DFT results

- SnP2S6 (space group R3): r2SCAN+rVV10 unit cell volume (hexagonal axes) 611.0 Å³, number of atoms in the cell 27
- InAlPAs (space group P3m1): WC unit cell volume 96.46 Å³, number of formula units Z 1
- LuFeNO (space group P4/mmm): r²SCAN unit cell volume (4 atoms) 47.29 Å³
- MoIrCo2 (space group Ama2): PBEsol unit cell volume 196.9 Å³, number of atoms in the cell 16, volume per atom 12.30 Å³
- ZnSe (zinc selenide): PBEsol cell volume (8 atoms) 178.8 Å³, volume per atom 22.35 Å³
- Sr$_{2}$ZnNP (space group P2$_{1}$/m): r²SCAN unit cell volume (Z = 2) 217.6 Å³
- MgCdSiS$_{4}$ (space group I$\bar{4}$): HSEsol conventional cell volume (14 atoms) 311.5 Å³
- KBa$_{2}$PtO$_{6}$ (space group P4/mmm): SevenNet-0 (machine-learned potential) unit cell volume 159.9 Å³, number of formula units Z 1, volume per atom 15.99 Å³
- PbV$_{2}$O$_{6}$ (lead metavanadate) (space group C2/m): r²SCAN cell volume V (18 atoms) 274.7 Å³, volume per atom 15.26 Å³
- TlGaTe$_{2}$ (thallium gallium telluride) (space group I4/mcm): vdW-DF2 cell volume 581.6 Å³, number of atoms in the cell 16, volume per atom 36.35 Å³
- Mg2Y (space group I4/mmm): MACE-MPA-0 (machine-learned potential) cell volume V (Z = 2) 156.3 Å³, volume per atom 26.04 Å³
- La2Os3Al (space group R-3m): r²SCAN cell volume (hexagonal axes) 348.8 Å³, number of atoms in the cell 18
- TiN (titanium nitride): r²SCAN unit cell volume (Z = 4) 75.83 Å³
- GeBi$_{4}$STe$_{6}$ (space group P$\bar{3}$m1): r2SCAN+rVV10 unit cell volume 385.8 Å³, number of formula units Z 1, volume per atom 32.15 Å³
- InGaAsSb (space group Pmm2): SevenNet-0 (machine-learned potential) unit cell volume 119.2 Å³, number of atoms in the cell 4
- CaTh$_{4}$Bi$_{5}$ (space group Immm): r²SCAN cell volume (Z = 2) 685.2 Å³, volume per atom 34.26 Å³
- HfZrTi2O8 (space group Cm): r2SCAN+D3(BJ)-ATM volume of the unit cell (24 atoms) 316.9 Å³, volume per atom 13.20 Å³
- LaScZn (space group P4/nmm): r²SCAN unit-cell volume (Z = 2) 157.3 Å³
- Pt$_{2}$PbSn (space group P$\bar{6}$m2): r²SCAN cell volume (Z = 1) 85.00 Å³, volume per atom 21.25 Å³
- Zr$_{2}$NiGeSi (space group C2/m): HSE06 volume of the conventional unit cell 325.6 Å³, number of atoms in the cell 20
- Hg$_{2}$Pd$_{3}$VS$_{6}$ (space group P$\bar{3}$m1): r²SCAN volume of the unit cell 227.0 Å³, number of formula units Z 1
- NiGe$_{6}$ (space group P2$_{1}$): r²SCAN unit cell volume 1404 Å³, number of atoms in the cell 70
- SrCa$_{2}$PbTe$_{4}$ (space group P4/mmm): r2SCAN+rVV10 volume of the conventional unit cell 271.8 Å³, number of atoms in the cell 8
- Nb$_{6}$GaGe (space group Pm$\bar{3}$): r²SCAN unit-cell volume (Z = 1) 136.8 Å³